MnRuSi2 in Pmma
functional: r²SCAN + spin-orbit coupling
magnetic anisotropy energy: 0.039 meV per magnetic atom
spin magnetisation: 0.17 T

NaCa$_3$RuO$_6$ in R$\bar{3}$c, rhombohedral
functional: r²SCAN + spin-orbit coupling
magnetic anisotropy energy: 0.14 meV per magnetic atom

Mo$_5$Mn$_5$Si$_6$ in Amm2, orthorhombic
functional: r²SCAN + spin-orbit coupling
magnetic anisotropy energy: 0.13 meV per magnetic atom
magnetic hardness parameter: 1.08
bound on the energy product: 106 kJ/m³
spin magnetisation: 0.73 T

Sc$_6$MnAl$_2$ in P$\bar{6}$2m, hexagonal
functional: r²SCAN + spin-orbit coupling
magnetic anisotropy energy: 0.078 meV per magnetic atom
spin magnetisation: 0.08 T

Fe$_3$Co$_5$ in Fmmm, orthorhombic
functional: r²SCAN + spin-orbit coupling
magnetic anisotropy energy: 0.0094 meV per magnetic atom
magnetic hardness parameter: 0.18
bound on the energy product: 249 kJ/m³
spin magnetisation: 2.33 T